Simulation summary

r²SCAN predicts that Tl2HgSiS4 (space group I-42m, no. 121) has a conventional cell volume (16 atoms) of 399.7 Å³ and a volume per atom of 24.98 Å³.
r²SCAN predicts that Ca5Ni9P7 (space group P-6) has a volume of the conventional unit cell (21 atoms) of 323.8 Å³.
r²SCAN gives Sc6AsS5 (space group C2/m, no. 12) a unit-cell volume (24 atoms) of 435.6 Å³.
GGA-PBEsol gives Sr4Bi3 (space group I-43d, no. 220) a unit cell volume (28 atoms) of 1012 Å³.
SevenNet-l3i5 (machine-learned potential) predicts that Ag3CuAl2 (space group Amm2, no. 38) has a conventional cell volume (Z = 2) of 192.4 Å³.
r2SCAN+D4 predicts that SiH3(NH2) (space group Cmc2_1, no. 36) has a unit-cell volume of 260.4 Å³, a number of formula units Z of 4 and a volume per atom of 9.300 Å³.
PET-OMat-S (machine-learned potential) predicts that TaAl (space group P4/mmm, no. 123) has a conventional cell volume of 33.61 Å³, a number of atoms in the cell of 2 and a volume per atom of 16.80 Å³.
GGA-PBEsol gives VCoSi2 (space group P4/mmm, no. 123) a cell volume V (Z = 1) of 45.79 Å³.
PET-OMat-S (machine-learned potential) gives TiIr (space group Cmmm, no. 65) a unit cell volume (Z = 4) of 120.6 Å³.
r²SCAN predicts that Ba2In7Si (space group P-4m2, no. 115) has a cell volume (Z = 1) of 293.8 Å³.
GGA-PBEsol gives YNiAg (space group Pmma, no. 51) a cell volume V of 115.4 Å³, a number of formula units Z of 2 and a volume per atom of 19.23 Å³.
SevenNet-0 (machine-learned potential) gives PdAuNiSn2 (space group P3m1, no. 156) a cell volume V of 95.22 Å³ and a number of formula units Z of 1.
GGA-PBEsol gives SnSi4 (space group Imma, no. 74) a unit cell volume of 448.6 Å³, a number of formula units Z of 4 and a volume per atom of 22.43 Å³.
SCAN predicts that Al5N4P (space group I-4m2) has a unit cell volume of 238.7 Å³ and a number of formula units Z of 2.
r²SCAN predicts that V5Pd (space group C2/m, no. 12) has a conventional cell volume of 161.3 Å³ and a number of formula units Z of 2.
optB88-vdW gives La2RuC (space group Immm) a volume of the unit cell of 209.8 Å³ and a number of atoms in the cell of 8.
MS2 gives YRu2GaSi (space group I4mm, no. 107) a unit cell volume of 171.5 Å³ and a number of formula units Z of 2.
r2SCAN+SOC predicts that La2Ir (space group P-3m1, no. 164) has a volume of the conventional unit cell of 107.0 Å³ and a number of formula units Z of 1.
DFT-LDA predicts that ScAlF6 (space group Fm-3m, no. 225) has a unit cell volume of 426.9 Å³, a number of formula units Z of 4 and a volume per atom of 13.34 Å³.
r²SCAN gives Y3Rh2Ge (space group Pnma, no. 62) a cell volume V of 544.8 Å³, a number of atoms in the cell of 24 and a volume per atom of 22.70 Å³.
r2SCAN+U+rVV10 predicts that CuC2H3PO3·H2O (space group P2_1/c, no. 14) has a unit cell volume (Z = 4) of 522.1 Å³ and a volume per atom of 10.04 Å³.
r2SCAN+rVV10 gives Na3SrAu (space group Cmcm, no. 63) a unit cell volume of 690.4 Å³ and a number of atoms in the cell of 20.
GGA-PBEsol predicts that Ge5SnS5Te (space group P3m1, no. 156) has a unit cell volume (Z = 1) of 266.1 Å³.
r²SCAN gives Li5Sn2 (space group R-3m) a volume of the unit cell (hexagonal axes) of 378.8 Å³ and a number of formula units Z of 3.